Calculated properties

LaPt6B2 in P6/mmm by r²SCAN → unit cell volume (Z = 1) 151.9 Å³
B6N5As in Cm, monoclinic by PET-MAD-S 1.6 (machine-learned potential) → unit cell volume 169.2 Å³, number of formula units Z 2, volume per atom 7.048 Å³
Sc4FePt in P4/mmm, tetragonal by GGA-PBEsol → unit cell volume (Z = 1) 115.2 Å³, volume per atom 19.20 Å³
HgCrPoO6 in C2/c, monoclinic by r²SCAN → unit cell volume (Z = 4) 532.1 Å³